Simulation summary

C$_{11}$H$_{11}$N$_5$O$_7$ [P$\bar{1}$, No. 2] by DFT-HSE06 -> theoretical band gap 2.58 eV
C8HCsN4O2 [P-1] by r2SCAN+rVV10 -> mean Bader basin volume (Cs) 37.0 Å³, mean Bader basin volume (C) 8.3 Å³, mean Bader basin volume (O) 18.2 Å³, mean Bader basin volume (N) 19.8 Å³, mean Bader basin volume (H) 2.3 Å³
KSbTe$_2$S$_6$ [R3, No. 146] by r2SCAN+rVV10 -> energy above hull 59 meV/atom, cohesive energy 3.01 eV/atom, density 3.53 g/cm³, formation energy with spin-orbit coupling -0.282 eV/atom
Mo$_2$N(001) covered by Cs(100) by r2SCAN+rVV10 -> work of separation 0.808 J/m², shortest distance across 3.25 Å, contact potential -1.71 eV
C$_6$H$_4$ClN$_3$O$_5$ [P2$_1$/c, No. 14] by r2SCAN+rVV10 -> field gradient Vzz (Cl) 37.7 ×10²¹ V/m², field gradient's asymmetry (Cl) 0.23, quadrupole coupling size (Cl) 74.5 MHz, highest NQR line (Cl) 37.6 MHz
strontium nickel zirconium sulfide Sr$_2$Ni$_2$ZrS$_5$ [C2/m, No. 12], at 300 K by DFT-r2SCAN -> median speed (heat carriers along the best direction) 1.7 km/s, median lifetime (heat carriers along the best direction) 4.6 ps
zirconium hafnium molybdenum carbide Zr$_2$HfMoC$_4$ [P2/m, No. 10] by PBEsol+DMFT -> largest lasting moment of a d shell in the paramagnet 0.144 μB, largest instantaneous moment of a d shell 1.741 μB, mass enhancement of the quasiparticles 1.055
LaNi$_2$GeAs [P4/nmm, No. 129] by DFT-r2SCAN -> mean Bader charge (La) 1.54 e, mean Bader charge (Ni) -0.26 e, mean Bader charge (Ge) -0.23 e, mean Bader charge (As) -0.79 e
AlGaP$_2$Te$_4$Se$_4$ [P1, No. 1] by DFT-HSE06 (remark: doubtful) -> hole mass (harmonic mean over directions) 0.506 m_e
IrZr/a-ZrO$_2$ stack by r2SCAN with HSE06 band edges (remark: a learned potential made the glass; doubtful) -> hole barrier 4.053 eV
HfNbAu$_6$ intermetallic [C2/m, No. 12] by DFT-r2SCAN -> volume 17.7 Å³/atom
Na3Tb2SbTe6 [C2/m] by r2SCAN+rVV10 (remark: 4f levels left out) -> energy above hull 5 meV/atom, density 5.65 g/cm³, formation energy with spin-orbit coupling -1.208 eV/atom
iron chromium oxide Fe$_2$Cr$_2$O$_9$ [P$\bar{1}$, No. 2] by r2SCAN+U+rVV10 -> formation energy -1.56 eV/atom
rhombohedral Bi [R-3m], +2.25% shear strain between [1-100] and [11-20] by DFT-r2SCAN (remark: doubtful: the k-mesh, or the interpolation on it, may be too coarse) -> density of states within about 0.2 eV of the Fermi level 0.077 states/eV per atom
manganese zinc arsenide MnZn$_2$As$_2$ [R$\bar{3}$m, No. 166] by DFT-r2SCAN -> bulk modulus 72 GPa
Fe$_4$CoRh intermetallic [F$\bar{4}$3m, No. 216] by MS-B86bl -> density of states within about 0.2 eV of the Fermi level 1.213 states/eV per atom, spin polarisation near the Fermi level -37.25 %, largest spin moment on one atom 2.337 μB
Pt$_2$CrAl intermetallic [P4/mmm, No. 123] by DFT-r2SCAN -> net magnetic moment 0.00 μB/atom
calcium bismuth selenide CaBi$_2$Se$_4$ [R$\bar{3}$m, No. 166], at 300 K by r2SCAN+rVV10 -> median speed (heat carriers along the worst direction) 1.1 km/s, median lifetime (heat carriers along the worst direction) 110 ps
RhZn$_3$ intermetallic [I4/mmm, No. 139] by DFT-r2SCAN -> nearest neighbours (Rh–Zn) 2.59 Å, nearest neighbours (Zn–Zn) 2.59 Å
TaNi$_4$Al$_5$ intermetallic [P4/mmm, No. 123], +1% biaxial strain in the (001) plane by rMS-RPBEl -> density of states within about 0.2 eV of the Fermi level 0.412 states/eV per atom, energy relative to the unstrained cell 1.369 meV/atom, mean in-plane stress, positive in tension 2.109 GPa
Hg$_6$Ge$_2$O$_7$ [C2/m, No. 12] by DFT-HSE06 -> theoretical least direct gap 2.82 eV, theoretical band gap with spin-orbit coupling 2.51 eV, theoretical least direct gap with spin-orbit coupling 2.86 eV
AuSn intermetallic [Pnma, No. 62] by DFT-r2SCAN -> rms displacement along one axis at 298 K (Au) 0.120 Å, rms displacement along one axis at 298 K (Sn) 0.122 Å
magnesium niobium palladium antimonide Mg$_2$NbPd$_3$Sb$_3$ [Cc, No. 9] by DFT-r2SCAN -> volume 20.6 Å³/atom
Zr$_2$Fe$_3$Ni$_4$ intermetallic [C2/m, No. 12] by Meep, on r2SCAN -> wire-grid extinction ratio at 365 nm 33.7 dB, wire-grid transmittance at 365 nm 67 %
Cs$_2$SnF$_6$ (cesium hexafluorostannate) [P$\bar{3}$m1, No. 164] by DFT-r2SCAN -> volume 19.3 Å³/atom
calcium nickel platinum oxide CaNiPt$_3$O$_8$ [R$\bar{3}$m, No. 166], at 300 K by r2SCAN+U -> lattice thermal conductivity within one 100 nm grain (a) 15 W/(m K), lattice thermal conductivity within one 100 nm grain (b) 15 W/(m K), lattice thermal conductivity within one 100 nm grain (c) 2.3 W/(m K)
indium aluminum sulfide InAlS$_3$ [R3c, No. 161], -3% uniaxial strain along [0001] by DFT-r2SCAN (remark: without LO-TO splitting) -> highest zone-center phonon frequency 381 cm-1
Fm-3m Ag(100) on P-3m1 La2O2S(0001) by r2SCAN+rVV10 (remark: this method failed a lab check: work of separation) -> work of separation 0.75 J/m²
calcium vanadium oxide CaV$_5$O$_7$ [P2$_1$/c, No. 14] by r2SCAN+U -> elastic constant (C44) 73.8 GPa, elastic constant (C55) 86.0 GPa, elastic constant (C66) 80.9 GPa, elastic constant (C15) -32.9 GPa, elastic constant (C25) 29.4 GPa, elastic constant (C35) 11.3 GPa
OF$_2$ (oxygen difluoride) [I4$_1$/amd, No. 141] by rVV10 -> lowest optical phonon at the zone centre (negative if imaginary) 20.29 cm⁻¹
ZnWO3F2 [Cmcm] by DFT-r2SCAN (remark: has imaginary modes) -> most imaginary phonon frequency -32 cm-1, highest phonon frequency 1058 cm-1, highest longitudinal phonon frequency at gamma 1058 cm-1
Cu2ZnSnS4 [P-42c] by DFT-r2SCAN -> mean Bader charge (Cu) 0.54 e, mean Bader charge (Zn) 0.95 e, mean Bader charge (Sn) 1.53 e, mean Bader charge (S) -0.89 e